DFT results

Q: What does PET-OMat-S (machine-learned potential) give for Zn2Mg2S3Se (space group P4/mmm, tetragonal)?
A: The Voigt–Reuss–Hill shear modulus is 43.06 GPa, the isotropic Young's modulus in the Voigt–Reuss–Hill (VRH) scheme is 108.1 GPa, the elastic modulus C11 is 125.1 GPa, the elastic modulus C12 is 43.78 GPa, the elastic modulus C13 is 47.62 GPa and the elastic modulus C33 is 135.8 GPa.

Task: estimate the PET-OMAD-S (machine-learned potential) result for Zn3Au2Sc2 (space group C2/m, monoclinic).
Answer: Voigt–Reuss–Hill shear modulus 39.98 GPa, isotropic Young's modulus in the Voigt–Reuss–Hill (VRH) scheme 106.4 GPa, Poisson's ratio (Voigt–Reuss–Hill average) 0.330, aggregate compressional wave velocity VP 4.096 km s⁻¹, shear sound speed (polycrystalline) 2.063 km s⁻¹ and θD^el 267.0 K

Q: What does MACE-MPA-0 (machine-learned potential) give for NaPd2H (space group Fd-3m)?
A: The Voigt–Reuss–Hill shear modulus is 17.86 GPa, the isotropic Young's modulus in the Voigt–Reuss–Hill (VRH) scheme is 49.26 GPa, the elastic modulus C11 is 86.53 GPa, the elastic modulus C12 is 58.35 GPa, the elastic modulus C44 is 20.94 GPa and the Poisson's ratio (Voigt–Reuss–Hill average) is 0.379.

Q: What does PET-OMat-S (machine-learned potential) give for MnCuSrGe2 (space group F222, orthorhombic) (ordered, space group F222) (remark: not the ground state)?
A: The Voigt–Reuss–Hill shear modulus is 39.08 GPa, the isotropic Young's modulus in the Voigt–Reuss–Hill (VRH) scheme is 95.97 GPa, the highest Γ-point phonon frequency of the simulation cell is 229.6 cm^-1, the energy relative to the ordered I-4m2 structure is 15.55 meV per atom, the Poisson's ratio (Voigt–Reuss–Hill average) is 0.228 and the aggregate compressional wave velocity VP is 4.301 km s⁻¹.

Task: estimate the PET-MAD-S 1.6 (machine-learned potential) result for AlPtW6 (space group Pm-3, cubic).
Answer: Voigt–Reuss–Hill shear modulus 136.6 GPa, isotropic Young's modulus in the Voigt–Reuss–Hill (VRH) scheme 344.4 GPa, elastic modulus C11 511.9 GPa, elastic modulus C12 103.6 GPa, elastic modulus C44 103.8 GPa and Poisson's ratio (Voigt–Reuss–Hill average) 0.261

Q: What does PET-OMAD-S (machine-learned potential) give for Ir5Pd5Ta2 (space group P2/c, monoclinic) (2/2 superlattice)?
A: The Voigt–Reuss–Hill shear modulus is 129.8 GPa, the isotropic Young's modulus in the Voigt–Reuss–Hill (VRH) scheme is 333.0 GPa, the Poisson's ratio (Voigt–Reuss–Hill average) is 0.283, the aggregate compressional wave velocity VP is 4.950 km s⁻¹, the shear sound speed (polycrystalline) is 2.724 km s⁻¹ and the θD^el is 369.2 K.

Q: What does EAM (force field) give for PdTiZr (space group I4mm, tetragonal) (remark: doubtful: it relaxed to a cell whose proportions differ from the given one's by over 8%)?
A: The Voigt–Reuss–Hill shear modulus is 26.43 GPa, the isotropic Young's modulus in the Voigt–Reuss–Hill (VRH) scheme is 74.65 GPa, the elastic modulus C11 is 147.6 GPa, the elastic modulus C12 is 140.9 GPa, the elastic modulus C13 is 137.3 GPa and the elastic modulus C33 is 148.1 GPa.

Q: What does SevenNet-0 (machine-learned potential) give for Ti2CoAl3 (space group R-3m)?
A: The Voigt–Reuss–Hill shear modulus is 49.96 GPa, the isotropic Young's modulus in the Voigt–Reuss–Hill (VRH) scheme is 133.0 GPa, the elastic modulus C11 is 196.5 GPa, the elastic modulus C12 is 94.66 GPa, the elastic modulus C13 is 99.43 GPa and the elastic modulus C33 is 202.8 GPa.